Computed values

| Compound | Symmetry | Theory | Result | experiment |
|---|---|---|---|---|
| tetragonal Ru2Sn3 | - | r2SCAN | energy above hull (E_hull) 0.0 meV atom⁻¹; cohesive energy E_c 4.63 eV per atom; electronic DOS g(E_F) 0.04 per eV per atom; unrenormalized Sommerfeld coefficient γ_0 0.45 mJ/(mol K²); ρ 9.69 g/cm^3; formation enthalpy with spin-orbit coupling -0.147 eV per atom | - |
| P1 S3 Sc4 | Pm-3m, cubic | r2SCAN | energy above hull (E_hull) 5 meV atom⁻¹; cohesive energy E_c 5.59 eV per atom; electronic DOS g(E_F) 0.45 per eV per atom; unrenormalized Sommerfeld coefficient γ_0 8.48 mJ/(mol K²); ρ 3.56 g/cm^3 | - |
| Hf4AgIn5 | P4/mmm | r2SCAN | energy above hull (E_hull) 23 meV atom⁻¹; cohesive energy E_c 4.24 eV per atom; electronic DOS g(E_F) 0.50 per eV per atom; unrenormalized Sommerfeld coefficient γ_0 11.7 mJ/(mol K²); ρ 11.02 g/cm^3; formation enthalpy with spin-orbit coupling -0.209 eV per atom | - |
| Mg1 O6 Ru2 | P321, trigonal | r2SCAN | energy above hull (E_hull) 52 meV atom⁻¹; cohesive energy E_c 4.96 eV per atom; electronic DOS g(E_F) 0.07 per eV per atom; unrenormalized Sommerfeld coefficient γ_0 1.62 mJ/(mol K²); ρ 5.87 g/cm^3 | - |
| Mo1 Ni2 Rh1 | Pnma, orthorhombic | r2SCAN | energy above hull (E_hull) 0.0 meV atom⁻¹; cohesive energy E_c 5.23 eV per atom; electronic DOS g(E_F) 0.68 per eV per atom; unrenormalized Sommerfeld coefficient γ_0 6.36 mJ/(mol K²); ρ 10.56 g/cm^3 | - |
| In1 Mg3 Ni2 | Fd-3m, cubic | r2SCAN | energy above hull (E_hull) 3 meV atom⁻¹; cohesive energy E_c 2.97 eV per atom; electronic DOS g(E_F) 0.47 per eV per atom; unrenormalized Sommerfeld coefficient γ_0 6.66 mJ/(mol K²); ρ 4.96 g/cm^3 | - |
| Eu2ZnCoO2Se2 | P3m1 | r2SCAN | energy above hull (E_hull) 37 meV atom⁻¹; cohesive energy E_c 4.59 eV per atom; electronic DOS g(E_F) 0.43 per eV per atom; unrenormalized Sommerfeld coefficient γ_0 8.16 mJ/(mol K²); ρ 6.66 g/cm^3 | - |
| NbMo5 | C2/m | r2SCAN | energy above hull (E_hull) 2 meV atom⁻¹; cohesive energy E_c 5.82 eV per atom; electronic DOS g(E_F) 0.50 per eV per atom; unrenormalized Sommerfeld coefficient γ_0 7.08 mJ/(mol K²); ρ 9.92 g/cm^3 | - |
| rock-salt YbP | - | r2SCAN | energy above hull (E_hull) 0.0 meV atom⁻¹; cohesive energy E_c 4.14 eV per atom; electronic DOS g(E_F) 2.27 per eV per atom; unrenormalized Sommerfeld coefficient γ_0 10.72 mJ/(mol K²); ρ 7.69 g/cm^3; formation enthalpy with spin-orbit coupling -1.499 eV per atom | density = 7720 kg/m³ (NaCl structure, single crystal, X-ray lattice constants) |
| Ge1 In2 Ir2 Rh1 Y3 | Amm2, orthorhombic | r2SCAN | energy above hull (E_hull) 30 meV atom⁻¹; cohesive energy E_c 5.39 eV per atom; electronic DOS g(E_F) 0.62 per eV per atom; unrenormalized Sommerfeld coefficient γ_0 13.05 mJ/(mol K²); ρ 9.58 g/cm^3; formation enthalpy with spin-orbit coupling -0.854 eV per atom | - |
| Mg3 Pd1 Sr1 | P21/m, monoclinic | r2SCAN | energy above hull (E_hull) 57 meV atom⁻¹; cohesive energy E_c 2.52 eV per atom; electronic DOS g(E_F) 0.45 per eV per atom; unrenormalized Sommerfeld coefficient γ_0 5.30 mJ/(mol K²); ρ 3.56 g/cm^3 | - |
| Ba1 Cu3 P3 | Pm-3n, cubic | r2SCAN | energy above hull (E_hull) 68 meV atom⁻¹; cohesive energy E_c 3.88 eV per atom; electronic DOS g(E_F) 0.45 per eV per atom; unrenormalized Sommerfeld coefficient γ_0 7.42 mJ/(mol K²); ρ 5.30 g/cm^3 | - |
| Cu1 Rh1 Ti4 | Cmmm, orthorhombic | r2SCAN | energy above hull (E_hull) 16 meV atom⁻¹; cohesive energy E_c 5.05 eV per atom; electronic DOS g(E_F) 0.46 per eV per atom; unrenormalized Sommerfeld coefficient γ_0 6.48 mJ/(mol K²); ρ 6.51 g/cm^3 | - |
| Ba2 Ge3 In6 | P-62m, hexagonal | r2SCAN | energy above hull (E_hull) 129 meV atom⁻¹; cohesive energy E_c 3.04 eV per atom; electronic DOS g(E_F) 0.46 per eV per atom; unrenormalized Sommerfeld coefficient γ_0 11.9 mJ/(mol K²); ρ 6.29 g/cm^3 | - |
| Np2 S6 Ti1 Tl2 | C2/m, monoclinic | r2SCAN+rVV10 | energy above hull (E_hull) 68 meV atom⁻¹; cohesive energy E_c 4.91 eV per atom; electronic DOS g(E_F) 0.06 per eV per atom; unrenormalized Sommerfeld coefficient γ_0 1.4 mJ/(mol K²); ρ 6.42 g/cm^3; formation enthalpy with spin-orbit coupling -1.399 eV per atom | - |
| Fe11 Si1 Y1 | C2/m, monoclinic | r2SCAN | energy above hull (E_hull) 63 meV atom⁻¹; cohesive energy E_c 4.70 eV per atom; electronic DOS g(E_F) 0.66 per eV per atom; unrenormalized Sommerfeld coefficient γ_0 20.2 mJ/(mol K²); ρ 7.13 g/cm^3 | - |
| B5 Ga1 Ni12 | Immm, orthorhombic | r2SCAN | energy above hull (E_hull) 39 meV atom⁻¹; cohesive energy E_c 5.25 eV per atom; electronic DOS g(E_F) 0.44 per eV per atom; unrenormalized Sommerfeld coefficient γ_0 18.7 mJ/(mol K²); ρ 8.33 g/cm^3 | - |
| MnPt7Ge2 | I4/mmm | r2SCAN | energy above hull (E_hull) 3 meV atom⁻¹; cohesive energy E_c 5.53 eV per atom; electronic DOS g(E_F) 0.41 per eV per atom; unrenormalized Sommerfeld coefficient γ_0 9.7 mJ/(mol K²); ρ 16.29 g/cm^3; formation enthalpy with spin-orbit coupling -0.420 eV per atom | - |
| B2 V1 W1 | Amm2, orthorhombic | r2SCAN | energy above hull (E_hull) 0.0 meV atom⁻¹; cohesive energy E_c 6.95 eV per atom; electronic DOS g(E_F) 0.42 per eV per atom; unrenormalized Sommerfeld coefficient γ_0 4.00 mJ/(mol K²); ρ 11.02 g/cm^3; formation enthalpy with spin-orbit coupling -0.686 eV per atom | - |
| Ba1 La2 Pt9 | R-3m, rhombohedral | r2SCAN | energy above hull (E_hull) 25 meV atom⁻¹; cohesive energy E_c 6.00 eV per atom; electronic DOS g(E_F) 0.69 per eV per atom; unrenormalized Sommerfeld coefficient γ_0 19.4 mJ/(mol K²); ρ 15.28 g/cm^3; formation enthalpy with spin-orbit coupling -0.879 eV per atom | - |
| Fe1 Ir1 Pt1 Rh1 | Pmmm, orthorhombic | r2SCAN | energy above hull (E_hull) 32 meV atom⁻¹; cohesive energy E_c 5.90 eV per atom; electronic DOS g(E_F) 0.69 per eV per atom; unrenormalized Sommerfeld coefficient γ_0 6.48 mJ/(mol K²); ρ 16.26 g/cm^3; formation enthalpy with spin-orbit coupling -0.167 eV per atom | - |
| Ca1 Cu1 Sr1 | C2/m, monoclinic | r2SCAN | energy above hull (E_hull) 56 meV atom⁻¹; cohesive energy E_c 2.61 eV per atom; electronic DOS g(E_F) 0.73 per eV per atom; unrenormalized Sommerfeld coefficient γ_0 5.16 mJ/(mol K²); ρ 3.16 g/cm^3 | - |
| Gd4PdGa12 | Im-3m | r2SCAN | energy above hull (E_hull) 0.0 meV atom⁻¹; cohesive energy E_c 3.82 eV per atom; electronic DOS g(E_F) 0.19 per eV per atom; unrenormalized Sommerfeld coefficient γ_0 7.8 mJ/(mol K²); ρ 8.16 g/cm^3 | - |
| Zr3NiAl3Ge2 | P-62m | r2SCAN | energy above hull (E_hull) 29 meV atom⁻¹; cohesive energy E_c 5.20 eV per atom; electronic DOS g(E_F) 0.49 per eV per atom; unrenormalized Sommerfeld coefficient γ_0 10.35 mJ/(mol K²); ρ 6.11 g/cm^3 | - |
| Ga2 Si1 Sr3 | Pnma, orthorhombic | r2SCAN | energy above hull (E_hull) 83 meV atom⁻¹; cohesive energy E_c 3.07 eV per atom; electronic DOS g(E_F) 0.59 per eV per atom; unrenormalized Sommerfeld coefficient γ_0 8.40 mJ/(mol K²); ρ 3.91 g/cm^3 | - |
| MgNi2B2 | I4/mmm | r2SCAN | energy above hull (E_hull) 87 meV atom⁻¹; cohesive energy E_c 4.94 eV per atom; electronic DOS g(E_F) 0.59 per eV per atom; unrenormalized Sommerfeld coefficient γ_0 6.90 mJ/(mol K²); ρ 5.54 g/cm^3 | - |
| Au4 Ca1 Sn5 | Immm, orthorhombic | r2SCAN | energy above hull (E_hull) 61 meV atom⁻¹; cohesive energy E_c 3.47 eV per atom; electronic DOS g(E_F) 0.39 per eV per atom; unrenormalized Sommerfeld coefficient γ_0 9.3 mJ/(mol K²); ρ 9.12 g/cm^3; formation enthalpy with spin-orbit coupling -0.276 eV per atom | - |
| YRuAl3 | Pm-3m | r2SCAN | energy above hull (E_hull) 67 meV atom⁻¹; cohesive energy E_c 4.88 eV per atom; electronic DOS g(E_F) 0.35 per eV per atom; unrenormalized Sommerfeld coefficient γ_0 4.10 mJ/(mol K²); ρ 5.12 g/cm^3 | - |
| Ca2PtZn | Amm2 | r2SCAN | energy above hull (E_hull) 13 meV atom⁻¹; cohesive energy E_c 3.53 eV per atom; electronic DOS g(E_F) 0.51 per eV per atom; unrenormalized Sommerfeld coefficient γ_0 4.84 mJ/(mol K²); ρ 5.81 g/cm^3; formation enthalpy with spin-orbit coupling -0.674 eV per atom | - |
| Mg5 Rh4 Y9 | P4/mmm, tetragonal | r2SCAN | energy above hull (E_hull) 0.0 meV atom⁻¹; cohesive energy E_c 4.23 eV per atom; electronic DOS g(E_F) 0.62 per eV per atom; unrenormalized Sommerfeld coefficient γ_0 26.3 mJ/(mol K²); ρ 4.98 g/cm^3 | - |
| Cu3 Sb4 U3 | I-43d, cubic | r2SCAN | energy above hull (E_hull) 0.0 meV atom⁻¹; cohesive energy E_c 4.31 eV per atom; electronic DOS g(E_F) 0.05 per eV per atom; unrenormalized Sommerfeld coefficient γ_0 1.1 mJ/(mol K²); ρ 10.13 g/cm^3; formation enthalpy with spin-orbit coupling -0.463 eV per atom | - |
| Cd1 Np2 O9 Tl3 | P-3m1, trigonal | r2SCAN+U | energy above hull (E_hull) 99 meV atom⁻¹; electronic DOS g(E_F) 0.35 per eV per atom; unrenormalized Sommerfeld coefficient γ_0 12.4 mJ/(mol K²); ρ 9.52 g/cm^3; density of states at the Fermi level with spin-orbit coupling 0.40 per eV per atom | - |